crystal & symmetry & theory & elastic constant C$_{11}$ [GPa] & elastic constant C$_{12}$ [GPa] & elastic constant C$_{13}$ [GPa] & elastic constant C$_{33}$ [GPa] & elastic constant C$_{44}$ [GPa] & elastic constant C$_{66}$ [GPa] \\
\hline
Ti$_3$Mo$_2$Ni & #123 & r2SCAN & 232 & 165 & 125 & 275 & 18.7 & 25.1 \\